Calculated properties

Within r2SCAN, Ba3BN3 [P4/mmm] is found to have a minimum boron–nitrogen bond distance d_min of 1.35 Å and a minimum barium–nitrogen bond distance d_min of 2.51 Å.